r²SCAN run on Ag4SnSb (space group No. 99) finished: perceptual lightness L* = 82, CIE a* = -2, CIELAB b* = -5, C* value in CIELAB color space = 5
r2SCAN+rVV10 run on Nb3SiTe6 (space group No. 62) finished: formation enthalpy = -0.56 eV per atom
r²SCAN run on YAgSeS (space group No. 35) finished: pressure coefficient of the band gap dE_g/dP = -9.8 meV/GPa, calculated slope of Eg versus the natural logarithm of volume = 0.63 eV, calculated volume deformation potential of the minimum direct band gap = 0.63 eV, bulk modulus under hydrostatic loading = 64.6 GPa
r2SCAN+rVV10 run on Cs3Bi (space group Fm-3m) finished: bulk modulus divided by modulus of rigidity = 2.17, longitudinal wave speed cL = 1.93 km/s, shear wave velocity = 1.03 km/s, vm = 1.15 km/s, Debye temperature θD = 94 K, κL,min = 0.17 W/(m·K)
r²SCAN run on Sr3LaPt8 (space group No. 160) finished: real dielectric function ε1(633 nm) = -6.3, imaginary part of the dielectric constant at a wavelength of 633 nm = 22
PBEsol run on CuTl2PSe2 (space group No. 119) finished: V/N = 25.8 Å3/atom
r²SCAN run on orthorhombic-I HfO2 (space group No. 61) finished: compliance coefficient S11 (0 K) = 2.91 1/TPa, compliance coefficient S22 (0 K) = 3.23 1/TPa, compliance coefficient S33 (0 K) = 2.71 1/TPa, compliance coefficient S12 (0 K) = -0.75 1/TPa, compliance coefficient S13 (0 K) = -0.59 1/TPa, compliance coefficient S23 (0 K) = -0.96 1/TPa
r2SCAN with HSE06 band edges run on Bi2Mg4O9 (space group P-3c1), Gd on Bi's site (remark: further charges may be stable) finished: number of unpaired non-4f electrons (q = 0) = 2, number of unpaired non-4f electrons (q = -1) = 1, number of unpaired non-4f electrons (q = -2) = 0.00
r²SCAN run on Mg(OH)F (space group Pnma) finished: principal EFG component Vzz at the F site = -3.42 ×10²¹ V/m², EFG asymmetry parameter η at the F site = 0.19
PBEsol run on TiMoAl (space group No. 194) finished: V/N = 15.3 Å3/atom
r²SCAN run on (11-20)-oriented YbHgPb surface (space group No. 194), YbHgPb-terminated, with YbHgPb beneath finished: work function Φ = 3.96 eV
a learned potential run on amorphous Te51As23Ge14Se12 finished: density (d) = 5.082 g/cm3, number density of atoms = 30.014 atoms/nm³, average number of nearest neighbors per atom = 2.595
r2SCAN+rVV10 run on Rb2K5O2Br3 (space group I4/mmm) finished: Br 4p electron count per atom (filled states) = 5.7, centroid of the occupied Br 4p PDOS (E_VBM = 0) = -4.05 eV
r²SCAN run on Rb2MgH3F (space group Immm) finished: Rb 4p electron count per atom (filled states) = 6.0, centroid of the occupied Rb 4p PDOS (E_VBM = 0) = -10.18 eV, H 1s electron count per atom (filled states) = 1.7, centroid of the occupied H 1s PDOS (E_VBM = 0) = -1.08 eV, F 2p electron count per atom (filled states) = 5.9, centroid of the occupied F 2p PDOS (E_VBM = 0) = -4.46 eV
PBEsol+SOC run on perovskite SrFeO3, uud state finished: largest local spin magnetic moment μ_spin = 2.804 μB, maximum on-site orbital magnetic moment (absolute value) = 0.028 μB, energy relative to the FM-initialized state = 211.4 meV per Fe atom; vs measured: SrFeO3 (cubic perovskite, Pm-3m): ordered moment = 2.7 μB (for Fe, spiral order, near-stoichiometric oxygen)
r²SCAN run on AuAl2 on 3C-SiC(001) finished: interfacial energy per unit area (γ_int) = 1.66 J/m²
r²SCAN run on Ca2ZnAl2 (space group No. 12) finished: orbital-resolved DOS at EF for Ca 3d (eV⁻¹ per Ca atom) = 0.52, orbital-resolved DOS at EF for Zn 3d (eV⁻¹ per Zn atom) = 0.012, orbital-resolved DOS at EF for Al 3p (eV⁻¹ per Al atom) = 0.80
Boltzmann equation in PET-MAD, on a structure that the potential relaxed and DFT didn't, with Lu's mass set to 138.9 run on LaLuSc2O6 (space group No. 26), temperature: 300, mass of: Lu, mass: 138.9 finished: coherence fraction κC/κL at 300 K (MLIP, BTE, one element's mass changed) = 30.00 %, four-phonon scattering fraction for heat-carrying phonons at 300 K (BTE, MLIP, one element's mass changed) = 7.0 %, κ-weighted median phonon MFP at 300 K with mass substitution on one element (Boltzmann transport, ML force field) = 9.0 nm, a-axis lattice thermal conductivity at 300 K (BTE, machine-learned potential, atomic mass of one element modified) = 1.58 W/(m·K), MLIP-based phonon thermal conductivity in the b direction at 300 K from Boltzmann transport theory with one element's mass artificially altered = 2.32 W/(m·K), phonon thermal conductivity in the c direction at 300 K from the Boltzmann transport equation using a machine-learned interatomic potential, with one element's mass altered = 1.79 W/(m·K)
r²SCAN run on ZnGa3Al4 (space group No. 44) finished: principal EFG component Vzz at the Zn site = 2.73 ×10²¹ V/m², EFG asymmetry parameter η at the Zn site = 0.85, magnitude of the Zn quadrupole coupling constant = 8.05 MHz, highest-frequency Zn NQR line = 2.18 MHz
HSE06 run on AgAuO2 (space group No. 12) finished: calculated smallest valence-to-conduction band separation at the same k-point = 1.52 eV, calculated E_gap with SO coupling = 1.22 eV, calculated direct gap Eg,dir with spin-orbit coupling included = 1.61 eV
r2SCAN+rVV10 run on BaCaMnTe3 (space group Cmcm), (001) surface, ending in half a plane of Ca over Te finished: occupied surface-state level above the bulk VBM = 0.23 eV, half the trace of the surface stress tensor (tensile positive) = 0.0 N/m
HSE06 run on BaSrCaTeO6 (space group No. 146) finished: calculated smallest valence-to-conduction band separation at the same k-point = 5.49 eV, crystal density = 5.63 g/cm3, energy above the convex hull of competing phases = 15 meV per atom
r2SCAN+rVV10 run on amorphous Sn80In14Si6 oxide (remark: a learned potential made the glass) finished: harmonic specific heat at 100 K = 0.160 J/g·K, harmonic specific heat at 150 K = 0.238 J/g·K, harmonic specific heat at 200 K = 0.299 J/g·K, harmonic specific heat at 250 K = 0.346 J/g·K, harmonic specific heat at 300 K = 0.380 J/g·K, harmonic specific heat at 400 K = 0.425 J/g·K
r2SCAN+rVV10 run on Fm-3m Ag(111) on Fm-3m Cs2SnCl6(111) (remark: this method failed a lab check: work of separation) finished: ideal work of separation = 0.358 J/m²
r²SCAN run on Rh4Pd (space group No. 71) finished: perceptual lightness L* = 92, CIE a* = 0.00, CIELAB b* = 3, C* value in CIELAB color space = 3
r²SCAN run on BaPdGeSi2 (space group No. 107) finished: reflection dip wavelength λ_dip = 600 nm, dip reflectance = 45 %
r2SCAN+rVV10 run on ThCu5Sb3 (space group No. 129) finished: crystal density = 9.27 g/cm3, energy above the convex hull of competing phases = 208 meV per atom, cohesion energy = 4.05 eV per atom, Fermi-level density of states = 0.33 per eV per atom
r²SCAN run on YZn4 (space group Cmcm) finished: reflection dip wavelength λ_dip = 520 nm, dip reflectance = 41 %
r2SCAN+rVV10 run on ZnRh2SnO6 (space group No. 12) finished: calculated band gap = 0.58 eV
PBEsol run on KIrS2, (11-20) film, ≈11-Å-thick layer with the outermost K substituted by Ag, indices in the ordered crystal's lattice basis finished: average nearest-neighbor distance ⟨dNN⟩ = 2.477 Å, vertical distance between the top and bottom atoms = 8.898 Å, nearest-neighbour separation between a substitutional atom and the host film = 2.900 Å
r2SCAN+rVV10 with HSE06 band edges run on BaYAgSe3 (space group Cmcm), Sr on Ag's site finished: donor level (0/+1) above Ev = 2.03 eV, donor level (0/+1) below Ec = 0.04 eV
the learned potential PET-MAD, at its own relaxed structure and not DFT's run on La2C2O7 (space group P1) finished: equilibrium volume predicted by a machine-learned interatomic potential = 13.42 Å3/atom, formation energy ΔEf with structures relaxed and evaluated by a machine-learned interatomic potential = -2.612 eV per atom, energy relative to competing phases from a machine-learning potential at its own optimized geometries = 63 meV per atom